Computed values

We ran r2SCAN+rVV10 shifted to the HSE06 gap on MoO₂ICl (space group Cc) and found that its refractive index at 589 nm (along c) is 1.16, its refractive index at 589 nm (perpendicular to the bc plane) is 2.90 and its refractive index at 589 nm (along b) is 2.78.
When SrYSi4N7 (space group P63mc) is calculated with r2SCAN shifted to the HSE06 gap, the refractive index at 589 nm (across c) is 2.15 and the refractive index at 589 nm (along c) is 2.16.
We ran r2SCAN shifted to the HSE06 gap on the lanthanum tungsten nitride LaWN₃ (space group Pmc2₁) and found that its refractive index at 589 nm (along a) is 4.06, its refractive index at 589 nm (along b) is 3.64 and its refractive index at 589 nm (along c) is 3.31.
When the strontium silver iridium fluoride SrAgIrF₆ (space group P3̄1c) is calculated with r2SCAN shifted to the HSE06 gap+SOC, the refractive index at 589 nm (across c) is 1.73 and the refractive index at 589 nm (along c) is 1.70.
When the barium mercury fluoride BaHg₂F₈ (space group C2) is calculated with r2SCAN shifted to the HSE06 gap, the refractive index at 589 nm (nearly perpendicular to the ab plane) is 1.68, the refractive index at 589 nm (along b) is 2.01 and the refractive index at 589 nm (at 4° from a) is 2.36.
We ran r2SCAN shifted to the HSE06 gap on the lithium ytterbium gold oxide LiYb₄AuO₈ (space group Cmmm) and found that its refractive index at 589 nm (along a) is 2.12, its refractive index at 589 nm (along b) is 1.98 and its refractive index at 589 nm (along c) is 2.12.
We ran r2SCAN+U shifted to the HSE06 gap on the calcium magnesium manganese oxide CaMg₆MnO₈ (space group P4/mmm) and found that its refractive index at 589 nm (across c) is 1.81 and its refractive index at 589 nm (along c) is 1.79.
When the lithium protactinium titanium oxide LiPaTiO₅ (space group C2/c) is calculated with r2SCAN shifted to the HSE06 gap+SOC, the refractive index at 589 nm (along a) is 1.91, the refractive index at 589 nm (perpendicular to the ab plane) is 2.00 and the refractive index at 589 nm (along b) is 2.00.